DFT results

With r²SCAN, we obtain for a neutral Sb vacancy defect (site 1 of 6) in ordered In0.375Ga0.625Sb (space group Pmm2) (32-atom supercell) a mean outward shift of the defect site's first shell of neighbours of -0.154 Å and a largest shift of a host atom of 0.718 Å.
Calculations on Co24Pt5 (space group I-43m) with r²SCAN yield an energy of formation of -0.04 eV per atom.
With r²SCAN, we obtain for Mn2CoZnN (space group P4/mmm) a magnetisation of 1.61 T and a spin polarisation at Fermi level of -43 %.
With r²SCAN, we obtain for Ti4Cu3Zn2 (space group C2/m) a volume of 14.4 Å³ per atom.